crystal & symmetry & theory & Eu 5d orbital occupancy per atom & centre of gravity of the occupied Eu 5d states with respect to the top of the valence band [eV] & Eu 4f orbital occupancy per atom & centre of gravity of the occupied Eu 4f states with respect to the top of the valence band [eV] & In 5s orbital occupancy per atom & centre of gravity of the occupied In 5s states with respect to the top of the valence band [eV] \\
\hline
EuInGe2O7 & C2 & r2SCAN meta-GGA & 1.1 & -2.76 & 6.2 & -0.84 & 0.5 & -5.14 \\